Within HSE, KGa5N5H [P3m1, no. 156] is found to have an energy of formation of -0.43 eV/atom.
Within HSE, SrTa2O6 [C2/m] is found to have an energy of formation of -3.09 eV/atom.
Na4Ho3YSe8 [R-3m, no. 166] was studied in r2SCAN+rVV10, where its distance to the next valence band equals 0.00 eV.
Within r2SCAN+rVV10, a Ca4Bi2O(001)/SnO2(110) junction, lattice match 2 is found to have a work of separation of 1.19 J/m², a shortest distance across of 2.23 Å and an interface dipole of -1.41 eV.
Zr3Pd2In [P4/mmm, no. 123] was studied in r²SCAN, where its interband ε2 (0.5 eV) equals 96, its interband ε2 (0.75 eV) equals 58, its interband ε2 (1 eV) equals 44, its interband ε2 (1.25 eV) equals 26, its interband ε2 (1.5 eV) equals 18 and its interband ε2 (2 eV) equals 15.
W2Pd3Pt [Pmm2] was studied in r²SCAN, where its interband ε2 (0.5 eV) equals 34, its interband ε2 (0.75 eV) equals 27, its interband ε2 (1 eV) equals 30, its interband ε2 (1.25 eV) equals 39, its interband ε2 (1.5 eV) equals 35 and its interband ε2 (2 eV) equals 28.
YThFe2Rh2GeSi3 [P4mm, no. 99] (double counting: fixed, bands: pbesol, kelvin: 600) was studied in PBEsol+DMFT at 600 K with a fixed double counting, where its magnetic ions' share of the states at the poorer edge of the gap by DMFT, taken as 0 if there is no gap or a wide band sets it equals 0.00 %.
Ca2MgPAs [Cmc2_1, no. 36] (+0.8% biaxial strain in the (010) plane) was studied in r²SCAN (remark: without LO-TO splitting), where its top optical phonon equals 346 cm-1.
C5H6N3Br [P-1] was studied in r2SCAN+rVV10, where its elastic constant (C44) equals 3.9 GPa, its elastic constant (C55) equals 4.0 GPa, its elastic constant (C66) equals 6.9 GPa, its elastic constant (C14) equals 0.2 GPa, its elastic constant (C15) equals 0.2 GPa and its elastic constant (C16) equals -0.8 GPa.
A random substitutional alloy of Sc0.5Ca0.5S [Fm-3m, no. 225] was studied in r²SCAN, where its energy of formation equals -2.23 eV/atom.
Within MACE-MPA-0 (machine-learned potential), AgCu4NiSn2 [Pmm2] (-3% uniaxial strain along [010]) is found to have a volume of 14.8 Å³/atom.
Within r2SCAN+U shifted to the HSE06 gap, quadruple perovskite CaCu3Mn4O12 [Im-3] is found to have a refractive index at long wavelengths of 2.77, an electronic permittivity of 7.65, a refractive index at 589 nm of 3.18, an onset of direct absorption at 1 per μm of 2.19 eV, a computed onset above band gap of 0.90 eV and an onset of direct absorption at 10 per μm of 2.84 eV.
BaMgAs2 [Fmm2, no. 42] was studied in r2SCAN+rVV10 (remark: has imaginary modes; without LO-TO splitting), where its top optical phonon equals 333 cm-1.
Within r²SCAN, YSc2Pt2In3 [Amm2, no. 38] is found to have a reflectance (450 nm) of 50 %, a reflectance (550 nm) of 56 %, a reflectance (633 nm) of 60 % and a reflectance (650 nm) of 61 %.
Within r2SCAN with spin–orbit coupling, valence-band holes in Sr3CrN3 [P6_3/m, no. 176] (remark: The undoped crystal's own electrons and holes change the coefficient by 10 μV/K or more up to 10²⁰ per cm³ at 300 K, up to 10²¹ at 600 K and up to 10²¹ at 900 K, and the second set's often at heavier doping and lower temperature too. Those values, of which some even have their sign reversed, hang on the overlap, and on giving electrons and holes the same relaxation time. r2SCAN can close a real gap. HSE06 gives these bands no gap) is found to have a Seebeck coefficient at 600 K (doping 1e+18 per cm³) of -7 μV/K, a Seebeck coefficient at 600 K (doping 1e+19 per cm³) of -7 μV/K, a Seebeck coefficient at 600 K (doping 1e+20 per cm³) of -7 μV/K and a Seebeck coefficient at 600 K (doping 1e+21 per cm³) of -9 μV/K.
Within r2SCAN+rVV10, Li3Tl3HgBr8 [R-3m, no. 166] is found to have an electron mass (in the ab plane) of 0.50 m_e and an electron mass (along c) of 1.4 m_e.
Within HSE, Ag2CdCl5 [Cmcm, no. 63] is found to have a computed band gap of 0.00 eV.
Within MS0, CuGeP2 [I-42d, no. 122] is found to have an energy of formation of -0.01 eV/atom.
Ta2Cu2C [R-3m, no. 166] was studied in SevenNet-l3i5 (machine-learned potential), where its bulk modulus equals 185 GPa.
A C vacancy defect in ordered Al2CSe0.5S0.5 [I-4, no. 82] (site 2a at 0 0 0, in the growth that favours it most) was studied in r2SCAN with HSE06 band edges (remark: further charges may be stable), where its formation energy with Fermi level in mid gap equals 1.65 eV.
BaRhAsO6 [P312, no. 149] (at 600 K) was studied in r²SCAN, where its median speed (heat carriers along the worst direction) equals 2.0 km/s and its median lifetime (heat carriers along the worst direction) equals 6.5 ps.
Within r²SCAN, Pd2Pt5In [Pbam] is found to have a plasma frequency of 3.69 eV, a rms Fermi velocity of 2.60 ×10⁵ m/s, a resistivity times mean free path of 11.5 ×10⁻¹⁶ Ω m², a lowest plasma frequency of 3.34 eV, a highest plasma frequency of 4.15 eV and a resistivity times mean free path along best axis of 9.98 ×10⁻¹⁶ Ω m².
CuH8C10O4F6 [P-1, no. 2] was studied in r2SCAN+rVV10, where its hole mass (at 18° from [1−11]) equals 28 m_e and its hole mass (at 16° from [111]) equals 38 m_e.
Within r2SCAN+U, KNi3AlSi3O10(OH)2 [P1, no. 1] is found to have an effective density of valence states at 300 K of 1.8e+20 per cm³, a distance to the next valence band of its spin of 0.00 eV and a distance to the valence top of the other spin of 0.80 eV.